Al6Re (Cmcm), (001) facet, terminated by 2 Al, with Al beneath and, on the other side, Al-terminated, with ReAl2 beneath | DFT-r2SCAN | average surface energy 1.56 J m-2 | isotropic part of the mean tensile surface stress 1.1 N/m
ordered Mg0.5Cd0.5Te (R3m), (01-18) facet, MgCdTe2-terminated, with MgCdTe2 beneath | r²SCAN+rVV10 | average surface energy 0.42 J m-2 | isotropic part of the mean tensile surface stress 0.3 N/m
MnZrGe (Pnma), (001) facet, Mn-terminated, with Mn beneath and, on the other side, Ge-terminated, with Zr beneath | DFT-r2SCAN | average surface energy 2.02 J m-2 | isotropic part of the mean tensile surface stress 1.1 N/m
Ga2SrO4 (Ama2), (010) facet, Sr2O2-terminated, with Ga2O2 beneath and, on the other side, Ga2O2-terminated, with O beneath | DFT-r2SCAN | average surface energy 1.16 J m-2 | filled surface-state position with respect to the VB maximum 0.70 eV | isotropic part of the mean tensile surface stress -0.6 N/m
B2 CdSc, (100) facet, Sc-terminated, with Cd beneath and, on the other side, Cd-terminated, with Sc beneath | DFT-r2SCAN | average surface energy 1.39 J m-2 | isotropic part of the mean tensile surface stress 1.4 N/m
Cu3SmBa2O6 (P4/mmm), (100) facet, terminated by Cu0.5O (out of Cu3O4), with Ba2SmO2 beneath and, on the other side, terminated by Cu2.5O3 (out of Cu3O4), with Ba2SmO2 beneath | DFT-r2SCAN | average surface energy 1.12 J m-2 | isotropic part of the mean tensile surface stress 1.1 N/m
Bi3La5 (P6_3/mcm), (10-11) facet, terminated by 2 La, with Bi beneath and, on the other side, Bi-terminated, with La beneath | r²SCAN+rVV10 | average surface energy 0.99 J m-2 | isotropic part of the mean tensile surface stress 0.9 N/m
SnZnSbAs (Cc), (001) facet, terminated by a half layer of SbAs, with ZnSn beneath | r²SCAN+rVV10 | average surface energy 0.76 J m-2 | isotropic part of the mean tensile surface stress 1.0 N/m
HfTi3N4 (Pm-3m), (100) surface, ending in HfTiN2 over Ti2N2 and, on the other side, ending in Ti2N2 over HfTiN2 | DFT-r2SCAN | average surface energy 1.51 J m-2 | isotropic part of the mean tensile surface stress 3.6 N/m
Ga2BaH2 (P-3m1), (10-11) facet, Ga-terminated, with Ba beneath and, on the other side, H-terminated, with H beneath | DFT-r2SCAN | average surface energy 0.78 J m-2 | isotropic part of the mean tensile surface stress 0.8 N/m
RhHo (Pm-3m), (111) facet, Rh-terminated, with Ho beneath and, on the other side, Ho-terminated, with Rh beneath | DFT-r2SCAN | average surface energy 1.64 J m-2 | isotropic part of the mean tensile surface stress 2.2 N/m
Sn2CuPt (P-3m1), (0001) facet, Cu-terminated, with Sn beneath and, on the other side, Sn-terminated, with Pt beneath | DFT-r2SCAN | average surface energy 1.22 J m-2 | isotropic part of the mean tensile surface stress 0.3 N/m
tetragonal spinel Cr2CuO4, (101) facet, Cr-terminated, with Cu beneath and, on the other side, Cu-terminated, with 2 O beneath | DFT-r2SCAN | average surface energy 1.73 J m-2 | isotropic part of the mean tensile surface stress -1.0 N/m
Zr4MgC3 (R-3m), (0001) facet, Mg-terminated, with Zr beneath and, on the other side, Zr-terminated, with C beneath | DFT-r2SCAN | average surface energy 1.31 J m-2 | isotropic part of the mean tensile surface stress 0.4 N/m
YbLiAs (Pnma), (100) facet, Yb-terminated, with Yb beneath and, on the other side, Li-terminated, with As beneath | DFT-r2SCAN | average surface energy 1.22 J m-2 | isotropic part of the mean tensile surface stress 1.6 N/m
CuLuSi (P6_3/mmc), (0001) facet, CuSi-terminated, with Lu beneath and, on the other side, Lu-terminated, with CuSi beneath | DFT-r2SCAN | average surface energy 1.90 J m-2 | isotropic part of the mean tensile surface stress 1.4 N/m
Sr2Pt3In4 (P-62m), (11-20) surface, ending in 2 In over 2 Sr and, on the other side, ending in Sr2In over 2 In | DFT-r2SCAN | average surface energy 0.90 J m-2 | isotropic part of the mean tensile surface stress 0.8 N/m
PtFe7 (Im-3m), (100) facet, Fe3Pt-terminated, with 4 Fe beneath and, on the other side, terminated by 4 Fe, with Fe3Pt beneath | DFT-r2SCAN | average surface energy 2.48 J m-2 | isotropic part of the mean tensile surface stress 2.4 N/m
CoNdGe3 (I4mm), (001) facet, terminated by 2 Ge, with Co beneath and, on the other side, Ge-terminated, with Nd beneath | DFT-r2SCAN | average surface energy 1.41 J m-2 | isotropic part of the mean tensile surface stress 1.1 N/m
Al7AuSr2 (P4mm), (112) facet, AuAl-terminated, with Sr2Al4 beneath and, on the other side, terminated by 2 Al, with Sr2Al4 beneath | DFT-r2SCAN | average surface energy 0.94 J m-2 | isotropic part of the mean tensile surface stress 1.0 N/m
La3GaO (Pm-3m), (111) surface, ending in O over La3Ga and, on the other side, ending in La3Ga over O | r²SCAN+rVV10 | average surface energy 1.21 J m-2 | isotropic part of the mean tensile surface stress 0.6 N/m
GaAl3N4 (P-43m), (110) surface, ending in GaAlN2 over Al2N2 and, on the other side, ending in Al2N2 over GaAlN2 | DFT-r2SCAN | average surface energy 2.40 J m-2 | filled surface-state position with respect to the VB maximum 0.55 eV | energy of the lowest unoccupied surface state below the CBM 0.57 eV | isotropic part of the mean tensile surface stress -0.9 N/m
ordered Sc0.125Ga0.875N (Cm), (001) facet, Ga2N2-terminated, with Ga2N2 and ScGaN2 beneath and, on the other side, Ga2N2-terminated, with ScGaN2 beneath | DFT-r2SCAN | average surface energy 1.76 J m-2 | filled surface-state position with respect to the VB maximum 0.33 eV | energy of the lowest unoccupied surface state below the CBM 0.20 eV | isotropic part of the mean tensile surface stress -1.5 N/m
ordered In0.7Ga0.3 (P-1), (010) facet, Ga-terminated, with In beneath and, on the other side, In-terminated, with In and Ga beneath | DFT-r2SCAN | average surface energy 0.42 J m-2 | isotropic part of the mean tensile surface stress 1.2 N/m
AlFeCo2 (Fm-3m), (111) facet, Al-terminated, with Co beneath and, on the other side, Co-terminated, with Fe beneath | DFT-r2SCAN | average surface energy 2.98 J m-2 | isotropic part of the mean tensile surface stress 1.7 N/m
Al8NiSc2 (P4/mmm), (100) facet, Sc2NiAl3-terminated, with 5 Al beneath and, on the other side, terminated by 5 Al, with Sc2NiAl3 beneath | DFT-r2SCAN | average surface energy 1.54 J m-2 | isotropic part of the mean tensile surface stress 1.6 N/m
InMg (P4/mmm), (100) facet, Mg-terminated, with In beneath and, on the other side, In-terminated, with Mg beneath | DFT-r2SCAN | average surface energy 0.69 J m-2 | isotropic part of the mean tensile surface stress 0.8 N/m
IrPtSr2O6 (C2/m), (110) facet, O-terminated, with Sr beneath and, on the other side, Pt-terminated, with O beneath | DFT-r2SCAN | average surface energy 1.39 J m-2 | isotropic part of the mean tensile surface stress -0.3 N/m
SnAl5Ba5 (P-6m2), (10-11) facet, BaAl-terminated, with 2 Ba beneath and, on the other side, BaAl-terminated, with Ba beneath | DFT-r2SCAN | average surface energy 0.64 J m-2 | isotropic part of the mean tensile surface stress 0.3 N/m
D024 TiPd3 (P63/mmc), (10-11) surface, ending in TiPd over TiPd3 and, on the other side, ending in 2 Pd over TiPd3 | DFT-r2SCAN | average surface energy 1.98 J m-2 | isotropic part of the mean tensile surface stress 1.9 N/m
RhFeTi2Sb2 (R3m), (01-12) facet, terminated by 2 Sb, with FeRh beneath and, on the other side, terminated by 2 Ti, with FeRh beneath | DFT-r2SCAN | average surface energy 1.66 J m-2 | isotropic part of the mean tensile surface stress 0.6 N/m
Al20Ti2Pr (Fd-3m), (100) facet, terminated by 4 Al, with Al beneath and, on the other side, terminated by 2 Al, with PrAl4 beneath | DFT-r2SCAN | average surface energy 1.26 J m-2 | isotropic part of the mean tensile surface stress 2.2 N/m